Calculated properties

formula & symmetry & case & theory & result \\
\hline
CrMoSc$_2$ & P4mm & - & r²SCAN with spin–orbit coupling & Cr orbital moment for magnetization along the c axis -0.010 μB; m$_L$(Cr) with spins along the a direction -0.015 μB \\
CuGeSiP$_3$ & Cm & - & DFT-r2SCAN & Cu 3d partial density of states at the Fermi level per eV per Cu atom 0.030; Ge 4s partial density of states at the Fermi level per eV per Ge atom 0.010; Ge 4p partial density of states at the Fermi level per eV per Ge atom 0.011; Si 3p partial density of states at the Fermi level per eV per Si atom 0.026; P 3p partial density of states at the Fermi level per eV per P atom 0.040 \\
LaSi$_3$ & P6$_3$/mmc & - & DFT-r2SCAN & real part of the relative permittivity at 633 nm -0.56; imaginary permittivity ε″ at 633 nm 26 \\
SnAuBaTe$_3$ & P2$_1$/m & - & r²SCAN+rVV10 & n(Ba 5p) per atom summed over filled states 6.0; centre of gravity of the occupied Ba 5p states with respect to the Fermi energy -13.52 eV; n(Au 5d) per atom summed over filled states 9.7; centre of gravity of the occupied Au 5d states with respect to the Fermi energy -4.42 eV; n(Sn 5s) per atom summed over filled states 1.8; centre of gravity of the occupied Sn 5s states with respect to the Fermi energy -6.16 eV \\
RhAgGeS$_4$ & Imma & n-type conduction & HSE06 with spin–orbit coupling & maximum power factor per unit relaxation time (PF/τ) at room temperature 12 ×10¹⁰ W/(m K² s); maximum power factor per unit relaxation time (PF/τ) at 600 K 39 ×10¹⁰ W/(m K² s); maximum power factor per unit relaxation time (PF/τ) at 900 K 64 ×10¹⁰ W/(m K² s) \\
AuPt$_2$Te$_3$ & P$\bar{3}$m1 & - & DFT-HSE06 & calculated energy gap 0.0 eV \\
ScYSe$_2$ & R3m & - & optB86b-vdW & calculated energy gap 0.0 eV \\
CH3Cl3Sn & Pnma & - & DFT (LDA) & calculated minimum direct band gap 3.596 eV \\
Pu$_3$ThCs$_2$O$_{12}$ & C2/m & - & r²SCAN shifted to the HSE06 gap & calculated energy difference ΔE (absorption onset minus band gap) 0.20 eV; direct absorption onset at α = 10 μm⁻¹ 2.45 eV; coefficient of direct absorption for 589 nm light 0.00 per μm; ideal solar cell efficiency η (thickness L = 0.5 μm, direct absorption) 14.0 % \\
Ba4SeS3 & Cmmm & interstitial S & r²SCAN+rVV10 with HSE06 band edges & (2+/+) defect level above the top of the valence band 0.35 eV; (2+/+) defect level below the bottom of the conduction band 2.64 eV; (+/0) defect level above the top of the valence band 0.76 eV; (+/0) defect level below the bottom of the conduction band 2.23 eV; (0/2−) defect level above the top of the valence band 2.49 eV; (0/2−) defect level below the bottom of the conduction band 0.50 eV \\
WTeS/WTeSe heterobilayer & - & - & r²SCAN+rVV10 & interlayer binding energy per unit area 17.77 meV/Å^2; d$_{int}$ 3.433 Å; interface dipole potential step 0.057 eV \\
Hg2Co3O8 & P-1 & - & r²SCAN+U & hull distance 102 meV/atom; mass density 8.05 g/cm3; heat of formation with spin-orbit effects included -0.747 eV/atom \\